First-principles data

YbNi4B in P6/mmm by r2SCAN => highest magnetic moment on any atom 0.46 μB, net magnetization 0.00 T, magnitude of the spin polarization at the Fermi level 0.0 %, lowest energy among non-FM spin configurations, referenced to FM -18 meV per magnetic atom
Ta2CSe2 in No. 166 by optB86b-vdW => formation energy -0.80 eV atom⁻¹